DFT results

Task: estimate the DFT (r2SCAN) result for AuTa2C (No. 194).
Answer: E above hull 33 meV/atom, cohesive energy (E_coh) 7.23 eV/atom, DOS at the Fermi level 0.48 per eV per atom, unrenormalised electronic heat capacity coefficient 4.48 mJ/(mol K²), ρ_calc 16.1 g/cm^3 and DFT+SOC formation energy -0.508 eV/atom

Task: estimate the DFT (r2SCAN) result for Nb3MnCa4N8 (No. 166).
Answer: E above hull 49 meV/atom, cohesive energy (E_coh) 5.58 eV/atom, DOS at the Fermi level 0.31 per eV per atom, unrenormalised electronic heat capacity coefficient 11.7 mJ/(mol K²) and ρ_calc 5.19 g/cm^3

Q: What does DFT (r2SCAN) give for Zn2MgCa2 (No. 15)?
A: The E above hull is 9 meV/atom, the cohesive energy (E_coh) is 1.99 eV/atom, the DOS at the Fermi level is 0.62 per eV per atom, the unrenormalised electronic heat capacity coefficient is 7.25 mJ/(mol K²) and the ρ_calc is 3.11 g/cm^3.

Q: What does DFT (r2SCAN) give for PtIrLa3 (No. 12)?
A: The E above hull is 28 meV/atom, the cohesive energy (E_coh) is 5.81 eV/atom, the DOS at the Fermi level is 0.67 per eV per atom, the unrenormalised electronic heat capacity coefficient is 7.85 mJ/(mol K²), the ρ_calc is 8.59 g/cm^3 and the DFT+SOC formation energy is -0.857 eV/atom.

Q: What does DFT (r2SCAN) give for Ga4Ag2PdBa (No. 166)?
A: The E above hull is 133 meV/atom, the cohesive energy (E_coh) is 3.21 eV/atom, the DOS at the Fermi level is 0.41 per eV per atom, the unrenormalised electronic heat capacity coefficient is 7.68 mJ/(mol K²) and the ρ_calc is 7.40 g/cm^3.

Task: estimate the DFT (r2SCAN) result for Rh5VNb2 (No. 55).
Answer: E above hull 11 meV/atom, cohesive energy (E_coh) 6.11 eV/atom, DOS at the Fermi level 0.50 per eV per atom, unrenormalised electronic heat capacity coefficient 9.44 mJ/(mol K²) and ρ_calc 10.66 g/cm^3

Task: estimate the r²SCAN+rVV10 result for Bi3La6SbTe2 (No. 12).
Answer: E above hull 6 meV/atom, cohesive energy (E_coh) 4.95 eV/atom, DOS at the Fermi level 0.38 per eV per atom, unrenormalised electronic heat capacity coefficient 10.8 mJ/(mol K²), ρ_calc 7.22 g/cm^3 and DFT+SOC formation energy -1.537 eV/atom

Task: estimate the DFT (r2SCAN) result for Ni2YB2 (No. 15).
Answer: E above hull 0.0 meV/atom, cohesive energy (E_coh) 5.76 eV/atom, DOS at the Fermi level 0.44 per eV per atom, unrenormalised electronic heat capacity coefficient 5.20 mJ/(mol K²) and ρ_calc 6.30 g/cm^3

Task: estimate the DFT (r2SCAN) result for SnGa10Ag2 (No. 69).
Answer: E above hull 172 meV/atom, cohesive energy (E_coh) 2.71 eV/atom, DOS at the Fermi level 0.34 per eV per atom, unrenormalised electronic heat capacity coefficient 10.4 mJ/(mol K²), ρ_calc 6.88 g/cm^3 and DFT+SOC formation energy 0.170 eV/atom

Q: What does DFT (r2SCAN) give for Ta2MnCaN4 (No. 63)?
A: The E above hull is 95 meV/atom, the cohesive energy (E_coh) is 6.19 eV/atom, the DOS at the Fermi level is 0.05 per eV per atom, the unrenormalised electronic heat capacity coefficient is 0.88 mJ/(mol K²), the ρ_calc is 9.34 g/cm^3 and the DFT+SOC formation energy is -1.138 eV/atom.

Q: What does DFT (r2SCAN) give for Rh2Ni6Fe (No. 12)?
A: The E above hull is 21 meV/atom, the cohesive energy (E_coh) is 4.87 eV/atom, the DOS at the Fermi level is 0.86 per eV per atom, the unrenormalised electronic heat capacity coefficient is 18.36 mJ/(mol K²) and the ρ_calc is 9.79 g/cm^3.

Q: What does DFT (r2SCAN) give for Au5Pd6Hf (No. 65)?
A: The E above hull is 0.0 meV/atom, the cohesive energy (E_coh) is 4.40 eV/atom, the DOS at the Fermi level is 0.33 per eV per atom, the unrenormalised electronic heat capacity coefficient is 9.2 mJ/(mol K²), the ρ_calc is 15.32 g/cm^3 and the DFT+SOC formation energy is -0.396 eV/atom.

Q: What does DFT (r2SCAN) give for Tc2Ba3NaO9 (No. 164)?
A: The E above hull is 0.0 meV/atom, the cohesive energy (E_coh) is 5.41 eV/atom, the DOS at the Fermi level is 0.22 per eV per atom, the unrenormalised electronic heat capacity coefficient is 7.8 mJ/(mol K²) and the ρ_calc is 6.24 g/cm^3.

Task: estimate the DFT (r2SCAN) result for AlNbMn2 (No. 225).
Answer: E above hull 0.0 meV/atom, cohesive energy (E_coh) 4.35 eV/atom, DOS at the Fermi level 0.73 per eV per atom, unrenormalised electronic heat capacity coefficient 6.88 mJ/(mol K²) and ρ_calc 6.34 g/cm^3

Q: What does DFT (r2SCAN) give for Pt5RuTi2 (No. 55)?
A: The E above hull is 0.0 meV/atom, the cohesive energy (E_coh) is 6.37 eV/atom, the DOS at the Fermi level is 0.56 per eV per atom, the unrenormalised electronic heat capacity coefficient is 10.56 mJ/(mol K²), the ρ_calc is 16.43 g/cm^3 and the DFT+SOC formation energy is -0.849 eV/atom.

Task: estimate the DFT (r2SCAN) result for NiYP2 (No. 119).
Answer: E above hull 34 meV/atom, cohesive energy (E_coh) 5.04 eV/atom, DOS at the Fermi level 0.31 per eV per atom, unrenormalised electronic heat capacity coefficient 2.92 mJ/(mol K²) and ρ_calc 5.25 g/cm^3

Task: estimate the r²SCAN+rVV10 result for La3AlC3 (Pmma).
Answer: E above hull 0.0 meV/atom, cohesive energy (E_coh) 6.03 eV/atom, DOS at the Fermi level 0.48 per eV per atom, unrenormalised electronic heat capacity coefficient 7.91 mJ/(mol K²) and ρ_calc 5.24 g/cm^3

Task: estimate the DFT (r2SCAN) result for Tl3TcSc4 (No. 123).
Answer: E above hull 0.0 meV/atom, cohesive energy (E_coh) 3.94 eV/atom, DOS at the Fermi level 0.60 per eV per atom, unrenormalised electronic heat capacity coefficient 11.36 mJ/(mol K²), ρ_calc 8.64 g/cm^3 and DFT+SOC formation energy -0.405 eV/atom

Q: What does r²SCAN+rVV10 give for SnMnTe2 (No. 166)?
A: The E above hull is 54 meV/atom, the cohesive energy (E_coh) is 3.36 eV/atom, the DOS at the Fermi level is 0.04 per eV per atom, the unrenormalised electronic heat capacity coefficient is 0.40 mJ/(mol K²), the ρ_calc is 6.34 g/cm^3 and the DFT+SOC formation energy is -0.360 eV/atom.

Q: What does DFT (r2SCAN) give for Mg2AuAl (P63/mmc)?
A: The E above hull is 8 meV/atom, the cohesive energy (E_coh) is 3.02 eV/atom, the DOS at the Fermi level is 0.24 per eV per atom, the unrenormalised electronic heat capacity coefficient is 2.24 mJ/(mol K²), the ρ_calc is 6.10 g/cm^3 and the DFT+SOC formation energy is -0.435 eV/atom.

Q: What does DFT (r2SCAN) give for Ag5Ir2La4 (No. 10)?
A: The E above hull is 55 meV/atom, the cohesive energy (E_coh) is 4.45 eV/atom, the DOS at the Fermi level is 0.44 per eV per atom, the unrenormalised electronic heat capacity coefficient is 11.3 mJ/(mol K²), the ρ_calc is 9.02 g/cm^3 and the DFT+SOC formation energy is -0.413 eV/atom.

Q: What does DFT (r2SCAN) give for NbTa4GeB2 (No. 140)?
A: The E above hull is 2 meV/atom, the cohesive energy (E_coh) is 7.48 eV/atom, the DOS at the Fermi level is 0.29 per eV per atom, the unrenormalised electronic heat capacity coefficient is 5.36 mJ/(mol K²), the ρ_calc is 13.32 g/cm^3 and the DFT+SOC formation energy is -0.666 eV/atom.

Task: estimate the DFT (r2SCAN) result for YbKP3O9 (No. 188).
Answer: E above hull 59 meV/atom, cohesive energy (E_coh) 5.35 eV/atom, DOS at the Fermi level 0.20 per eV per atom, unrenormalised electronic heat capacity coefficient 6.7 mJ/(mol K²), ρ_calc 3.52 g/cm^3 and DFT+SOC formation energy -2.584 eV/atom

Task: estimate the DFT (r2SCAN) result for ZnPt4Sr2Ge3 (No. 115).
Answer: E above hull 7 meV/atom, cohesive energy (E_coh) 4.79 eV/atom, DOS at the Fermi level 0.51 per eV per atom, unrenormalised electronic heat capacity coefficient 12.0 mJ/(mol K²), ρ_calc 10.49 g/cm^3 and DFT+SOC formation energy -0.822 eV/atom